## IrCa3Si3 (Cmcm)
r2SCAN results
hull distance: 50 meV per atom
energy of cohesion: 4.61 eV atom⁻¹
DOS at the Fermi level: 0.43 per eV per atom
unenhanced Sommerfeld coefficient γ: 7.00 mJ/(mol K²)
crystallographic density D_x: 4.52 g/cc
ΔH_f (incl. SOC): -0.691 eV atom⁻¹

## MoW3Te2Se6 (P-6m2)
r2SCAN+rVV10 results
vibrational entropy at 50 K: 36 J/(mol K)
vibrational entropy at 100 K: 120 J/(mol K)
vibrational entropy at 200 K: 272 J/(mol K)
vibrational entropy at 298 K: 380 J/(mol K)
vibrational entropy at 600 K: 582 J/(mol K)
vibrational entropy at 1000 K: 733 J/(mol K)

## ScCoZn (Imma)
PBEsol+DMFT results
Sommerfeld parameter γ: 5.400 mJ/(mol K²)

## AlCoY4 (F-43m)
r2SCAN results
hull distance: 16 meV per atom
energy of cohesion: 4.34 eV atom⁻¹
DOS at the Fermi level: 0.58 per eV per atom
unenhanced Sommerfeld coefficient γ: 8.16 mJ/(mol K²)
crystallographic density D_x: 4.91 g/cc

## Al2CoY (Cmcm)
r2SCAN results
heat capacity at constant volume (50 K): 18.4 J/(mol K)
heat capacity at constant volume (100 K): 51.2 J/(mol K)
heat capacity at constant volume (200 K): 81.2 J/(mol K)
heat capacity at constant volume (298 K): 90.8 J/(mol K)
heat capacity at constant volume (600 K): 97.2 J/(mol K)
heat capacity at constant volume (1000 K): 98.8 J/(mol K)

## aluminum arsenate (AlAsO4) (Cmmm)
PBEsol results
minimum optical phonon frequency ω_min at the Γ point (imaginary modes negative): 165.8 1/cm
⟨ε_∞⟩: 4.105
mean coefficient of linear thermal expansion at T = 300 K: 5.661 10⁻⁶/K
macroscopic Grüneisen parameter at 300 K: 1.213
heat capacity C_p at 300 K: 99.06 J/(mol K)
absolute entropy at 298.15 K: 73.08 J/(mol K)

## RuSrPF (P4/nmm)
PBEsol+DMFT results
Sommerfeld parameter γ: 3.328 mJ/(mol K²)

## SnInPd4Ba2 (P-3m1)
r2SCAN results
hull distance: 20 meV per atom
energy of cohesion: 3.98 eV atom⁻¹
DOS at the Fermi level: 0.46 per eV per atom
unenhanced Sommerfeld coefficient γ: 8.64 mJ/(mol K²)
crystallographic density D_x: 7.45 g/cc
ΔH_f (incl. SOC): -0.709 eV atom⁻¹

## AlNb2N (P6_3/mmc)
PBEsol+DMFT results
Sommerfeld parameter γ: 2.700 mJ/(mol K²)

## Ga3Ti5Sc (P6_3/mcm)
r2SCAN results
hull distance: 46 meV per atom
energy of cohesion: 4.43 eV atom⁻¹
DOS at the Fermi level: 0.76 per eV per atom
unenhanced Sommerfeld coefficient γ: 16.02 mJ/(mol K²)
crystallographic density D_x: 5.43 g/cc

## doubly substituted Pd2Al (Pd → Cu at 2 of 16 Pd sites, Al → Sb at 2 of 8 Al sites)
r2SCAN results
volumetric change from elements to compound: -8.86 %
heat of formation: -0.680 eV/atom
signed distance to the convex hull of competing phases (negative if stable): 0.022 eV/atom

## ZnNbTi6 (P4/mmm)
r2SCAN results
hull distance: 49 meV per atom
energy of cohesion: 4.52 eV atom⁻¹
DOS at the Fermi level: 1.10 per eV per atom
unenhanced Sommerfeld coefficient γ: 20.80 mJ/(mol K²)
crystallographic density D_x: 5.45 g/cc